Computed values

Q: What does r²SCAN give for Co2Rh2Ir3 [C2/m]?
A: The electric field gradient V_zz at Co is -1.80 ×10²¹ V/m², the absolute value of the nuclear quadrupole coupling constant of cobalt is 18.2 MHz, the highest ν_NQR(Co) is 3.81 MHz, the electric field gradient V_zz at Rh is -0.99 ×10²¹ V/m² and the EFG asymmetry parameter η at the Rh site is 0.03.

Q: What does r²SCAN+U+rVV10 give for Ti3SeBr4Cl3 [P3]?
A: The electric field gradient V_zz at Ti is 6.92 ×10²¹ V/m², the EFG asymmetry parameter η at the Ti site is 0.35, the absolute value of the nuclear quadrupole coupling constant of titanium is 41.3 MHz, the highest ν_NQR(Ti) is 8.75 MHz, the electric field gradient V_zz at Se is -1.09 ×10²¹ V/m² and the EFG asymmetry parameter η at the Se site is 0.00.

Q: What does r²SCAN give for YNbGe [I4/mmm]?
A: The electric field gradient V_zz at Ge is -0.65 ×10²¹ V/m², the EFG asymmetry parameter η at the Ge site is 0.00, the absolute value of the nuclear quadrupole coupling constant of germanium is 3.08 MHz and the highest ν_NQR(Ge) is 0.513 MHz.

Task: estimate the r²SCAN+rVV10 result for C36H34N2 [P-1].
Answer: electric field gradient V_zz at N -8.08 ×10²¹ V/m², EFG asymmetry parameter η at the N site 0.03, absolute value of the nuclear quadrupole coupling constant of nitrogen 3.99 MHz and highest ν_NQR(N) 3.03 MHz

Q: What does r²SCAN+rVV10 give for TlAgGeBr4 [P21/m]?
A: The electric field gradient V_zz at Tl is -7.19 ×10²¹ V/m², the EFG asymmetry parameter η at the Tl site is 0.45, the electric field gradient V_zz at Ag is -10.1 ×10²¹ V/m², the EFG asymmetry parameter η at the Ag site is 0.09, the electric field gradient V_zz at Ge is -7.63 ×10²¹ V/m² and the EFG asymmetry parameter η at the Ge site is 0.34.

Task: estimate the r²SCAN result for NbAg2Zn3 [P4/mmm].
Answer: electric field gradient V_zz at Nb 4.43 ×10²¹ V/m², EFG asymmetry parameter η at the Nb site 0.00, absolute value of the nuclear quadrupole coupling constant of niobium 34.3 MHz, highest ν_NQR(Nb) 5.71 MHz, electric field gradient V_zz at Ag 2.38 ×10²¹ V/m² and EFG asymmetry parameter η at the Ag site 0.00

Q: What does r²SCAN give for CaCuMnSe3 [P21/m]?
A: The electric field gradient V_zz at Ca is 0.85 ×10²¹ V/m², the EFG asymmetry parameter η at the Ca site is 0.68, the absolute value of the nuclear quadrupole coupling constant of calcium is 0.838 MHz, the highest ν_NQR(Ca) is 0.171 MHz, the electric field gradient V_zz at Cu is -1.34 ×10²¹ V/m² and the EFG asymmetry parameter η at the Cu site is 0.83.

Task: estimate the r²SCAN+rVV10 result for C7H9N2NaO6 [P-1].
Answer: electric field gradient V_zz at Na 0.74 ×10²¹ V/m², EFG asymmetry parameter η at the Na site 0.80, absolute value of the nuclear quadrupole coupling constant of sodium 1.87 MHz and highest ν_NQR(Na) 1.03 MHz

Q: What does r²SCAN+rVV10 give for Rb2GeTe3 [C2/m]?
A: The electric field gradient V_zz at Ge is -6.49 ×10²¹ V/m², the EFG asymmetry parameter η at the Ge site is 0.70, the absolute value of the nuclear quadrupole coupling constant of germanium is 30.8 MHz and the highest ν_NQR(Ge) is 4.91 MHz.

Task: estimate the r²SCAN+U result for MgMn4O8 [Imm2].
Answer: electric field gradient V_zz at Mg 0.57 ×10²¹ V/m², EFG asymmetry parameter η at the Mg site 0.80, absolute value of the nuclear quadrupole coupling constant of magnesium 2.73 MHz and highest ν_NQR(Mg) 0.746 MHz

Q: What does r²SCAN give for LiCaHg [Cmcm]?
A: The electric field gradient V_zz at Li is 0.13 ×10²¹ V/m², the EFG asymmetry parameter η at the Li site is 0.13, the absolute value of the nuclear quadrupole coupling constant of lithium is 0.124 MHz, the highest ν_NQR(Li) is 0.062 MHz, the electric field gradient V_zz at Ca is -0.90 ×10²¹ V/m² and the EFG asymmetry parameter η at the Ca site is 0.21.

Q: What does r²SCAN give for CaY2MgO [P4/mmm]?
A: The electric field gradient V_zz at Ca is 0.31 ×10²¹ V/m², the EFG asymmetry parameter η at the Ca site is 0.00, the absolute value of the nuclear quadrupole coupling constant of calcium is 0.311 MHz, the highest ν_NQR(Ca) is 0.067 MHz, the electric field gradient V_zz at Y is -3.22 ×10²¹ V/m² and the EFG asymmetry parameter η at the Y site is 0.65.